Calculated properties

crystal	symmetry	method	result
CsLiBe2Cl6	P1	r2SCAN+rVV10	conventional cell volume 232.3 Å³; number of atoms in the cell 10
In5BN6	P31m	PBEsol	conventional cell volume 160.4 Å³; number of formula units Z 1
SrMgZn2Al2	P-3m1	PBEsol	conventional cell volume 125.2 Å³; number of formula units Z 1
ZrPt	Pm-3m	PBEsol	conventional cell volume 36.41 Å³; number of atoms in the cell 2
La2NF	R-3m	r2SCAN	conventional cell volume (hexagonal axes) 219.8 Å³; number of formula units Z 3; volume per atom 18.32 Å³
La3SnO6	R-3	r2SCAN	conventional cell volume (hexagonal axes, 60 atoms) 1051 Å³; volume per atom 17.52 Å³
ZrTe	P4/nmm	rVV10	conventional cell volume 105.2 Å³; number of formula units Z 2
ordered ZnSn0.5Si0.5P2	C2	PET-OMAD-S (machine-learned potential)	conventional cell volume (16 atoms) 327.0 Å³
ScInN2	R-3m	LDA	conventional cell volume (hexagonal axes) 139.5 Å³; number of formula units Z 3
Mg6Rh5Bi	Immm	r2SCAN	conventional cell volume 384.2 Å³; number of atoms in the cell 24
La4As3	I-43d	PET-OMat-S (machine-learned potential)	conventional cell volume (Z = 4) 783.9 Å³
B11 ZrAg	-	PET-OMat-S (machine-learned potential)	conventional cell volume 81.09 Å³; number of atoms in the cell 4
Ta2MoS5Se	Cm	rVV10	conventional cell volume (18 atoms) 358.2 Å³; volume per atom 19.90 Å³
Au2In	Cmc21	PBEsol	conventional cell volume (Z = 4) 233.8 Å³
CrCoSi2	P21	r2SCAN	conventional cell volume (Z = 2) 90.40 Å³
Zr3Ti2Zn	P4/mmm	BEEF-vdW	conventional cell volume 119.7 Å³; number of atoms in the cell 6
LiHf6N8	Fm-3m	r2SCAN	conventional cell volume 701.4 Å³; number of formula units Z 4; volume per atom 11.69 Å³
Na3Li5O4	P-43m	PBEsol	conventional cell volume (12 atoms) 126.4 Å³
ordered InSe0.5S0.5	Pm	MACE-MPA-0+D3(BJ) (machine-learned potential)	conventional cell volume (8 atoms) 228.7 Å³
CaMnTeO6	P312	HSE06	conventional cell volume (Z = 1) 111.4 Å³; volume per atom 12.38 Å³
ThFe2Si2	I4/mmm	r2SCAN	conventional cell volume 164.3 Å³; number of atoms in the cell 10
Pd2Cu3Hg2	Cmmm	r2SCAN	conventional cell volume 217.1 Å³; number of atoms in the cell 14
Al5NAs3Sb	Cm	vdW-DF-C09	conventional cell volume 423.3 Å³; number of formula units Z 2; volume per atom 21.16 Å³
Li2CoCl4	Cmmm	r2SCAN	conventional cell volume (Z = 2) 263.0 Å³
PtAg	Pm-3m	AM05	conventional cell volume (Z = 1) 31.38 Å³
Cs2Ba2STe2	C2/m	r2SCAN	conventional cell volume 643.7 Å³; number of atoms in the cell 14
MnFeCo3Ni3	Cccm	MEAM (force field)	conventional cell volume (Z = 4) 359.9 Å³
ordered BaSrTiTe1.5Se2.5	P1	HSE06	conventional cell volume (14 atoms) 474.3 Å³
Zr6PtPb2	P-62m	r2SCAN+rVV10	conventional cell volume 201.8 Å³; number of atoms in the cell 9
Y6Ni2LiCu3Al6	P-6	PBEsol	conventional cell volume (18 atoms) 334.1 Å³; volume per atom 18.56 Å³
Zn3SeTe2	Cc	r2SCAN	conventional cell volume (24 atoms) 636.3 Å³
Sr8Ir4CoPd3	R3m	r2SCAN	conventional cell volume (hexagonal axes, 48 atoms) 1588 Å³; volume per atom 33.09 Å³